We ran r2SCAN+rVV10 on hexagonal BaGe2 (space group P6/mmm) and found that its magnetic moment per formula unit is 0.00 μB.
We ran r²SCAN on hexagonal Ta2Mn3Si (space group P63/mmc) and found that its net magnetic moment is 0.00 μB/formula unit.
We ran r²SCAN on tetragonal MnNbZn6 (space group P4/mmm) (remark: another spin order may be lower) and found that its net magnetic moment is 2.71 μB per formula unit.
When hexagonal ThHg3 (space group P63/mmc) is calculated with GGA-PBEsol, the net moment per formula unit is 0.00 μB.
When monoclinic Sr3CoRuO6 (space group C2/c) is calculated with r2SCAN+U, the net magnetic moment per f.u. is 0.00 μB.
When rhombohedral Ta3Co2WMo3 (space group R3) is calculated with GGA-PBE (remark: another spin order may be lower), the net magnetic moment is 3.25 μB/formula unit.
When orthorhombic GeBrCl (space group Cmc21) is calculated with rev-vdW-DF2, the magnetic moment per formula unit is 0.00 μB.
When LiNd2O3H (space group Immm) is calculated with TASK (remark: other calculations of this phase find no net moment), the magnetic moment is 6.00 μB per formula unit.